Within DFT-PBEsol, SrCuTeO6 (P-31c) is found to have a cell volume (18 atoms) of 243.4 Å³.
CdAlAsS (R3m) was studied in DFT-PBEsol, where its cell volume (hexagonal axes) equals 282.3 Å³ and its number of formula units Z equals 3.